DFT results

formula; space group; method; remark; result
Sr2SnRuO6; I4/m; SevenNet-l3i5 (machine-learned potential); -; "conventional cell volume 264.7 Å³; number of formula units Z 2"
YAlSi; Cmcm; r²SCAN; -; "conventional cell volume (12 atoms) 263.8 Å³; volume per atom 21.99 Å³"
Pb4HgS5; I4; PBEsol; -; conventional cell volume (20 atoms) 494.6 Å³
GeZrO3; R3m; PBEsol; doubtful: two programs disagree under PBEsol; conventional cell volume (hexagonal axes, Z = 3) 212.7 Å³
SnGe2Si5; P-42m; PET-OMAD-S (machine-learned potential); -; "conventional cell volume 177.7 Å³; number of formula units Z 1; volume per atom 22.21 Å³"
TiSeBr; Pm; r²SCAN; -; "conventional cell volume (6 atoms) 151.1 Å³; volume per atom 25.19 Å³"
strontium trisulfide (SrS3); Aea2; HSE06; -; "conventional cell volume 407.0 Å³; number of formula units Z 4"
Co2PdSe4; C2/m; PBEsol; -; "conventional cell volume 237.5 Å³; number of formula units Z 2"
Pd3Cu2; R-3m; r²SCAN; -; "conventional cell volume (hexagonal axes) 205.5 Å³; number of formula units Z 3"
alpha-chromium; -; PBE; doubtful; conventional cell volume (2 atoms) 23.11 Å³
BaAg2Ge2; I4/mmm; r²SCAN+SOC; -; "conventional cell volume 229.7 Å³; number of atoms in the cell 10"
Ti4TaCo3; P4/mmm; SG4; -; "conventional cell volume 110.1 Å³; number of atoms in the cell 8"